DFT results

When the (1 0 0) surface of Fe$_5$Ga$_2$Si (space group I4/mmm, No. 139) is calculated with r²SCAN, the r²SCAN ΔE$_{ads}$(F) is -1.196 eV.